formula  space group  functional  lightness in the CIE L*a*b* color space  a*  color parameter b*  CIELAB chroma C*
CoIr2Ge4  C2/m  r2SCAN  74  -1  2  2
La2Ni2Ag3  C2/m  r2SCAN  80  0.00  0.00  0.00
Nb2MoIn  P4/mmm  r2SCAN  80  -1  -3  3
Sr2PdAu3Zn4  P-4m2  r2SCAN  86  1  3  3